Calculated properties

Formula & Space group & Method & Mass-specific heat of formation −ΔH_f/m from the RPA [kJ/g] \\
\hline
ordered CdTe0.2S0.8 & I-4m2 & derived from the RPA on formation and cohesion (on r²SCAN's orbitals) & 0.828 \\